Zn2MnBa2As2O2 (No. 139) / r2SCAN / specific heat (300 K): 0.335 J/g·K
apatite-type Sr10P6O24S / r2SCAN / specific heat (300 K): 0.504 J/g·K